Computed values

We ran r²SCAN on rhombohedral Hf$_{3}$ScC$_{4}$ [R$\bar{3}$m, no. 166] and found that its total spin moment is 0.00 μB per formula unit.

When Bh PtCo is calculated with r²SCAN, the M$_{tot}$ is 2.4 μB per formula unit.

When Hf9W4Se [P63/mmc] is calculated with r²SCAN, the magnetic moment per formula unit is 0.00 μB.

We ran r2SCAN+rVV10 on Cs2Ni2I3Br3 [P63/mmc] and found that its total magnetic moment is 0.00 μB/formula unit.

We ran r²SCAN on Ta3W5B7 [Amm2] and found that its magnetic moment is 0.00 μB/formula unit.

We ran r²SCAN on CrNb8Mo3O32 [P1] and found that its total magnetic moment per formula unit is 0.00 μB.

We ran PBEsol+SOC on tetragonal Ni$_{2}$CuPt [P4/mmm, no. 123] and found that its net moment per formula unit is 1.08 μB.

We ran r²SCAN on NiPtZn2 [P4/mmm] and found that its total magnetic moment is 0.00 μB per formula unit.

We ran r²SCAN on orthorhombic VLi$_{2}$Cl$_{4}$ [Cmmm, no. 65] and found that its net moment is 0.00 μB/formula unit.

We ran r²SCAN on tetragonal NiCaO$_{2}$ [P4/mmm, no. 123] (remark: another spin order may be lower) and found that its net magnetic moment is 0.59 μB/formula unit.

We ran r²SCAN on CuCd2AlSe4 [I-4] and found that its net magnetic moment is 0.00 μB/formula unit.

We ran HSEsol on hexagonal BiAgCs$_{2}$ [P6$_{3}$/mmc, no. 194] and found that its total magnetic moment is 0.00 μB per formula unit.